Calculated properties

At the r²SCAN level, Hf3NiPt2 (Cmcm) shows a volume of the unit cell (24 atoms) of 428.2 Å³.
At the r2SCAN+rVV10 level, FeTe2V (Pmna) shows a volume of the unit cell (16 atoms) of 379.5 Å³.
According to optB88-vdW, AgHfNb (P4/nmm) has a volume of the unit cell (Z = 2) of 113.9 Å³.
According to r²SCAN, lutetium aluminum garnet (Lu3Al5O12) has a volume of the unit cell of 1685 Å³ and a number of formula units Z of 8.
According to r2SCAN+D4, TiVO4F·H2O (P1) has a volume of the unit cell of 102.1 Å³ and a number of formula units Z of 1.
According to BEEF-vdW, cobalt mononitride (CoN) (F-43m) has a volume of the unit cell (Z = 4) of 77.98 Å³.
At the r2SCAN+D4 level, bismuth thioiodide (BiSI) (Pmmn) shows a volume of the unit cell of 216.7 Å³ and a number of atoms in the cell of 6.
According to HSE06, AgBaBi (P63/mmc) has a volume of the unit cell of 201.7 Å³ and a number of formula units Z of 2.
At the rev-vdW-DF2 level, GeSSe (P63mc) shows a volume of the unit cell of 126.9 Å³, a number of formula units Z of 2 and a volume per atom of 21.15 Å³.
At the r²SCAN level, Ni6Si2Y3 (Im-3m) shows a volume of the unit cell of 665.3 Å³ and a number of formula units Z of 4.
At the PBE level, KYTi2O6 (P4/mmm) shows a volume of the unit cell (Z = 1) of 118.1 Å³.
At the MACE-MPA-0 (machine-learned potential) level, Ca2O3Zn (C2/m) shows a volume of the unit cell of 305.6 Å³, a number of atoms in the cell of 24 and a volume per atom of 12.74 Å³.